r2SCAN and r2SCAN+rVV10 gives NaGaCl4 (P212121) an electronic permittivity of 2.69, an ionic permittivity of 3.21, a refractive index of 1.64, a birefringence of 0.012, a reflectance below the gap of 0.059 and an electronic polarisability of 12.8 Å³ per formula unit.
r2SCAN meta-GGA predicts that VPd₂Pt₆ (C2/m) has a volume of 15 Å³ per atom.
MACE-MPA-0 (machine-learned potential) predicts that SrLaAgS₂Se (Cmcm) has a lowest optical phonon at the zone centre (negative if imaginary) of 39.19 cm⁻¹.
r2SCAN shifted to the HSE06 gap gives CoFeRh₄S₈ (F4̄3m) a refractive index at long wavelengths of 3.80, an electronic permittivity of 14.4, a refractive index at 589 nm of 4.72, an onset of direct absorption at 1 per μm of 1.57 eV, a calculated onset above band gap of 0.14 eV and an onset of direct absorption at 10 per μm of 1.67 eV.
HSE06 hybrid DFT gives L12 TiPd3 (Pm-3m) (+1.5% uniaxial strain along [111]) (remark: without LO-TO splitting) a top optical phonon of 224 cm⁻¹.
r2SCAN meta-GGA predicts that europium(III) tungstate (Eu₂W₃O₁₂) (C2/c) has an other spins edge below the valence band top of 0.17 eV and an other spins edge above the conduction band bottom of 3.56 eV.
r2SCAN+rVV10 gives K₂LaCl₅ (Pnma) a vibrational free energy (50 K) of 24 meV/atom, a vibrational free energy (100 K) of 19 meV/atom, a vibrational free energy (200 K) of -4 meV/atom, a vibrational free energy (298 K) of -39 meV/atom, a vibrational free energy (600 K) of -190 meV/atom and a vibrational free energy (1000 K) of -449 meV/atom.
r2SCAN meta-GGA predicts that SrSbTeO₆ (P3̄1c) has an energy above hull of 128 meV/atom, a cohesive energy of 4.38 eV/atom, a density of 5.30 g/cm³ and a formation energy with spin-orbit coupling of -1.738 eV/atom.
r2SCAN meta-GGA predicts that V₅W₂Al (I4/mmm) has a reflectance (450 nm) of 53 %, a reflectance (550 nm) of 52 %, a reflectance (633 nm) of 57 % and a reflectance (650 nm) of 59 %.
HSE06 + SOC predicts that hole carriers in sperrylite (platinum diarsenide) has a Seebeck coefficient at 900 K (doping 1e+18 per cm³) of 170 μV/K, a Seebeck coefficient at 900 K (doping 1e+19 per cm³) of 448 μV/K, a Seebeck coefficient at 900 K (doping 1e+20 per cm³) of 284 μV/K and a Seebeck coefficient at 900 K (doping 1e+21 per cm³) of 121 μV/K.
r2SCAN+rVV10 predicts that KBaSb (P-62m) has an energy of formation of -1.0 eV per atom.
r2SCAN meta-GGA gives the 99Ru Mössbauer spectrum of Ti3TaRu4 (I4/mmm) an isomer shift against Ru metal (Ru) of 0.01 mm/s, a quadrupole coupling (Ru) of -0.01 mm/s, a field gradient Vzz (Ru) of -0.118 ×10²¹ V/m² and a field gradient's asymmetry (Ru) of 0.01.
r2SCAN+rVV10 gives Ca₁₁AlSb₉ (Iba2) an electron density of states mass of 3.0 m_e, an effective density of conduction states at 300 K of 1.3e+20 per cm³, a distance to the next conduction band of 0.00 eV, a hole mass of 0.51 m_e, a hole density of states mass of 1.1 m_e and an effective density of valence states at 300 K of 3.1e+19 per cm³.
r2SCAN meta-GGA gives MgZr₂Ga₂ (P4/mbm) a width of hyperbolic range of 0.00 eV and a mean interband ε2 from 800 to 2500 nm of 36.
r2SCAN meta-GGA predicts that LaRh₄Ga₆ (P6̄m2) has a field gradient Vzz (La) of -10.5 ×10²¹ V/m², a field gradient's asymmetry (La) of 0.00, a quadrupole coupling size (La) of 52.5 MHz and a highest NQR line (La) of 11.3 MHz.
r2SCAN+U shifted to the HSE06 gap gives Sr5Ca3Mn7TiO24 (Cm) a refractive index at 589 nm (along b) of 2.88, a refractive index at 589 nm (nearly perpendicular to the bc plane) of 2.91 and a refractive index at 589 nm (at 5° from c) of 2.92.
r2SCAN meta-GGA predicts that a (011)-oriented MgCdPN₃ surface (Pna2₁) (remark: may be polar) has a surface energy of 1.7 J/m².
r2SCAN with HSE06 band edges gives vanadium substituting for gallium in BaNdGaO₄ (P2₁2₁2₁) (remark: 4f levels left out) a transition level above valence band (-2/-3) of 4.66 eV and a transition level above valence band (-3/-4) of 5.28 eV.
r2SCAN+U gives Mg30FeNbO32 (P4/mmm) (remark: the magnetic order is undecided) a net moment of 0.0 μB per atom.
r2SCAN+rVV10 gives C2H10ClFeN6O3S2 (P-1) an electrons per atom (filled shells, Cl 3p) of 5.6 and a band centre from the valence band top (filled shells, Cl 3p) of -2.11 eV.
DFT (PBE) gives titanium dibromide (TiBr₂) (P3̄m1) an energy of formation of -1.1 eV per atom. In the lab, it shows a formation enthalpy of -402 kJ/mol (298.15 K).
r2SCAN meta-GGA gives ScRuIrSi (F-43m) a bulk modulus of 231 GPa.
r2SCAN+rVV10 gives a neutral aluminum vacancy (V_Al) in antiperovskite La₃AlN (aluminum chemical potential at its upper limit) a defect formation energy of 3.0 eV.
r2SCAN+rVV10 predicts that SnO₂–SiO₂ glass (79 mol% SnO₂, 21 mol% SiO₂) (remark: a learned potential made the glass; this method failed its lab check; its conductivities tend to be low) has a Allen-Feldman thermal conductivity (100 K) of 0.376 W/(m K), a Allen-Feldman thermal conductivity (150 K) of 0.497 W/(m K), a Allen-Feldman thermal conductivity (200 K) of 0.578 W/(m K), a Allen-Feldman thermal conductivity (250 K) of 0.635 W/(m K), a Allen-Feldman thermal conductivity (400 K) of 0.726 W/(m K) and a Allen-Feldman thermal conductivity (500 K) of 0.754 W/(m K).
r2SCAN+rVV10 gives strontium bismuth tantalate (110)/VFeSb(110), lattice match 2 a work of separation of 1.68 J/m², a shortest distance across of 1.84 Å and an interface dipole of -0.461 eV.
optB86b-vdW predicts that cubic perovskite potassium manganese fluoride (Pm3̄m) has a bulk modulus of 65 GPa. When it is measured, the bulk modulus is 63.22 GPa (perovskite, single crystal, 298 K, isothermal, ultrasonic pulse).
r2SCAN meta-GGA predicts that 4H-Ge (P63/mmc) has a compliances at 0 K (S11 + S12) of 5.62 1/TPa, a compliances at 0 K (S13) of -0.80 1/TPa and a compliances at 0 K (S33) of 6.33 1/TPa.
r2SCAN + SOC gives scandium fluoride (ScF₃) (Pm3̄m) a valence split off energy of 0.032 eV, a valence spin splitting of 0.00 meV, a valence spin splitting coefficient α of 0.00 eV Å, a conduction split off energy of 0.022 eV and a conduction spin splitting of 0.00 meV.
r2SCAN+rVV10 predicts that Al₂Ge₂O₇(110)/copper gallium sulfide (103), lattice match 2 has a work of separation of 1.05 J/m², a shortest distance across of 1.87 Å and an interface dipole of -0.110 eV.
r2SCAN meta-GGA gives Li2ScNpSe4 (P2/m) a site moments (Sc) of 0.04 μB and a site moments (Np) of 3.68 μB.
HSE06 + SOC gives yttrium diselenide (YSe₂) (P2₁/c) a undoped conductivity over relaxation time (third, 300 K) of 3.2e-05 ×10¹⁸ per Ω m s, a undoped conductivity over relaxation time (third, 600 K) of 0.014 ×10¹⁸ per Ω m s and a undoped conductivity over relaxation time (third, 900 K) of 0.12 ×10¹⁸ per Ω m s.
r2SCAN meta-GGA gives Ni₃Si₄ (C2/m) (+2.4% (010) biaxial strain) a mean in-plane stress, positive in tension of 6.285 GPa.